Computed values

crystal  functional  remark  result
gallium arsenide/In0.375Al0.3125Ga0.3125P interface on a (001) GaAs substrate  HSE06 with spin–orbit coupling  -  hole barrier from the first layer into the second 0.645 eV; calculated first layer's gap 1.304 eV; calculated second layer's gap 2.097 eV
Zn0.4375Mg0.5625S0.5625Se0.4375/AlAs0.9375Sb0.0625 interface on a (110) GaAs substrate  HSE06 with spin–orbit coupling  -  hole barrier from the first layer into the second -1.569 eV; calculated first layer's gap 3.364 eV; calculated second layer's gap 1.765 eV
Y0.5Bi0.5Al0.25In0.75O3/Ba0.5Sr0.5TiO3 interface on a (001) Ba0.5Sr0.5TiO3 substrate  a dielectric-dependent hybrid with spin–orbit coupling  -  hole barrier from the first layer into the second 0.609 eV; calculated first layer's gap 4.095 eV; calculated second layer's gap 3.286 eV
potassium tantalate/SrZr0.5Ge0.5O3 interface on a (001) KTaO3 substrate  a dielectric-dependent hybrid with spin–orbit coupling  -  hole barrier from the first layer into the second 0.079 eV; calculated first layer's gap 3.775 eV; calculated second layer's gap 6.611 eV
Al0.3125Ga0.6875N/In0.125Ga0.875N interface on a (0001) Mg0.0625Zn0.9375O substrate  HSE06 with spin–orbit coupling  this method failed a lab check: barrier for holes  hole barrier from the first layer into the second -0.244 eV
BiAlO3/YAl0.75Ga0.25O3 interface on a (001) BiAlO3 substrate  a dielectric-dependent hybrid with spin–orbit coupling  -  hole barrier from the first layer into the second 1.456 eV; calculated first layer's gap 2.973 eV; calculated second layer's gap 7.902 eV
MgS0.0625Se0.9375/indium phosphide interface on a (110) InP substrate  HSE06 with spin–orbit coupling  -  hole barrier from the first layer into the second -1.414 eV; calculated first layer's gap 3.556 eV; calculated second layer's gap 1.384 eV
La0.5Y0.5Sc0.75In0.25O3/calcium stannate interface on a (001) SrTiO3 substrate  a dielectric-dependent hybrid with spin–orbit coupling  -  hole barrier from the first layer into the second 0.923 eV; calculated first layer's gap 6.597 eV; calculated second layer's gap 5.189 eV
SrZr0.5Ti0.5O3/KNbO3 on SrHf0.5Sn0.5O3(001)  a dielectric-dependent hybrid with spin–orbit coupling  -  hole barrier from the first layer into the second -0.465 eV; calculated first layer's gap 4.47 eV; calculated second layer's gap 2.76 eV
indium arsenide/Hg0.3125Mg0.6875S0.5Te0.5 interface on a (110) GaSb substrate  HSE06 with spin–orbit coupling  -  hole barrier from the first layer into the second 0.556 eV; calculated first layer's gap 0.253 eV; calculated second layer's gap 1.617 eV
SrHf0.5Ge0.5O3/barium titanate interface on a (001) SrTiO3 substrate  a dielectric-dependent hybrid with spin–orbit coupling  -  hole barrier from the first layer into the second -0.693 eV; calculated first layer's gap 7.176 eV; calculated second layer's gap 3.203 eV
strontium zirconate/lead hafnate interface on a (001) PbHfO3 substrate  a dielectric-dependent hybrid with spin–orbit coupling  -  hole barrier from the first layer into the second -1.219 eV; calculated first layer's gap 5.925 eV; calculated second layer's gap 3.484 eV
In0.5Al0.5As0.25P0.75/In0.375Al0.625P interface on a (001) GaAs substrate  HSE06 with spin–orbit coupling  -  hole barrier from the first layer into the second 0.224 eV; calculated first layer's gap 2.109 eV; calculated second layer's gap 2.141 eV